## Ga₃As₂P (space group Imm2), light: lamp, lifetime: 1, gap: HSE06, bands: semilocal
a photovoltaic cell's simulation (drift-diffusion, with HSE06's gap and AMSET on r2SCAN's bands) results
photovoltaic efficiency η under lamplight: 29.0 %
open-circuit photovoltage under lamp light: 0.79 V
short-circuit photocurrent normalised to incident optical power from the lamp: 468 mA/W
FF under lamp light: 78 %